DFT results

tetragonal ordered Na0.5Li0.5GaS2 (I-4, no. 82)
functional: DFT (r2SCAN)
unit-cell volume: 346.2 Å³
number of atoms in the cell: 16

CaAl2Si2-type Mg2BaAs2 (P-3m1, no. 164)
functional: DFT-PBEsol
unit-cell volume (Z = 1): 132.1 Å³

Mg7ZnSn4 (P-43m)
functional: SevenNet-0 (machine-learned potential)
unit-cell volume: 311.0 Å³
number of formula units Z: 1
volume per atom: 25.92 Å³

monoclinic Cu3KS2 (C2/m, no. 12)
functional: r2SCAN+rVV10
unit-cell volume: 416.9 Å³
number of atoms in the cell: 24

monoclinic MoTiAs2 (P21/m, no. 11)
functional: DFT (r2SCAN)
unit-cell volume: 134.1 Å³
number of atoms in the cell: 8

cubic diantimony trioxide (Fd-3m, no. 227)
functional: DFT (r2SCAN)
unit-cell volume (Z = 16): 1442 Å³
volume per atom: 18.03 Å³

rhombohedral GaLi2Ba (R-3m, no. 166)
functional: DFT (r2SCAN)
unit-cell volume (hexagonal axes): 324.3 Å³
number of atoms in the cell: 12

Mg3Mn4O8 (R-3m)
functional: r2SCAN+rVV10
unit-cell volume (hexagonal axes): 465.8 Å³
number of atoms in the cell: 45